With PBE+U, we obtain for Cu2Cr6B4O17 (space group Cm) a volume of the unit cell of 730.2 Å³, a number of formula units Z of 2 and a volume per atom of 12.59 Å³.
Calculations on Ba3SrTa2O9 (space group P-3m1) with MACE-MPA-0 (machine-learned potential) yield a unit cell volume (Z = 1) of 241.5 Å³.
Calculations on Ni2CuAl4 (space group R3m) with HSE06 hybrid DFT yield a volume of the conventional unit cell (hexagonal axes, Z = 3) of 282.9 Å³ and a volume per atom of 13.47 Å³.
Calculations on Cd3SSe2 (space group P3m1) with PET-OMAD-S+D3(BJ) (machine-learned potential) yield a cell volume V (Z = 2) of 313.6 Å³.
With r2SCAN meta-GGA, we obtain for Fe2RhAu2 (space group I4/mmm) a unit cell volume (10 atoms) of 149.3 Å³.
With r2SCAN+rVV10, we obtain for BiScO4 (space group Cmmm) a unit-cell volume of 153.4 Å³, a number of atoms in the cell of 12 and a volume per atom of 12.78 Å³.
Calculations on La3As2Se (space group Immm) with r2SCAN+rVV10 yield a unit cell volume (Z = 2) of 347.5 Å³.
With r2SCAN meta-GGA, we obtain for alpha-Cu3V2O8 (space group P-1) a cell volume (Z = 1) of 155.4 Å³.
With r2SCAN+SOC, we obtain for L12 TaRh3 a volume of the unit cell of 57.73 Å³, a number of formula units Z of 1 and a volume per atom of 14.43 Å³.
Calculations on MgScRhPt (space group P-42m) with MACE-MPA-0 (machine-learned potential) yield a unit-cell volume of 259.3 Å³, a number of formula units Z of 4 and a volume per atom of 16.20 Å³.
With r2SCAN meta-GGA, we obtain for SrNb2O6 (space group P63/mcm) a unit cell volume of 260.6 Å³ and a number of formula units Z of 2.
Calculations on TaAg3 (space group Pm-3m) with MACE-MPA-0 (machine-learned potential) yield a conventional cell volume (Z = 1) of 72.62 Å³.
With r2SCAN meta-GGA, we obtain for PbCdF6 (space group R-3) a unit-cell volume (hexagonal axes, Z = 3) of 375.1 Å³.
With RPBE, we obtain for NaC8 (space group Fddd) a cell volume V of 828.7 Å³, a number of formula units Z of 8 and a volume per atom of 11.51 Å³.
Calculations on Mg3Ru2 (space group P4_132) with r2SCAN meta-GGA yield a unit cell volume (20 atoms) of 330.2 Å³.
With r2SCAN+rVV10, we obtain for TeSeO (space group P2_1/m) a conventional cell volume (6 atoms) of 123.5 Å³.
With DFT (PBEsol), we obtain for Ge3O4 (space group Pbam) a unit cell volume of 180.2 Å³, a number of atoms in the cell of 14 and a volume per atom of 12.87 Å³.
With PBE+U, we obtain for SnZnO2 (space group P-4m2) a cell volume of 61.53 Å³, a number of atoms in the cell of 4 and a volume per atom of 15.38 Å³.
With r2SCAN meta-GGA, we obtain for β-Bi2Ti4O11 a volume of the unit cell of 414.8 Å³, a number of formula units Z of 2 and a volume per atom of 12.20 Å³.
Calculations on Ge2InSbTe5 (space group R3m) with rev-vdW-DF2 yield a unit-cell volume (hexagonal axes, Z = 3) of 813.5 Å³.
Calculations on Ta4CO3 (space group Pm-3m) with SevenNet-0 (machine-learned potential) yield a conventional cell volume (8 atoms) of 92.57 Å³.
Calculations on VSnSe4 (space group P-3m1) with r2SCAN+rVV10 yield a cell volume of 140.7 Å³ and a number of formula units Z of 1.
Calculations on 15R-SiC with HSE06 hybrid DFT yield a volume of the conventional unit cell (hexagonal axes) of 308.4 Å³, a number of formula units Z of 15 and a volume per atom of 10.28 Å³.
Calculations on Rb3Au3As2 (space group R-3m) with r2SCAN meta-GGA yield a unit cell volume (hexagonal axes, 24 atoms) of 728.9 Å³.